{"compound": "BaCo₄Sb₂O₁₂", "space_group": "I4/m", "system": "at 300 K", "method": "r²SCAN+U", "frequency at 50% cumulative lattice thermal conductivity for 100 nm grains [1/cm]": 121, "frequency at 90% cumulative lattice thermal conductivity for 100 nm grains [1/cm]": 298}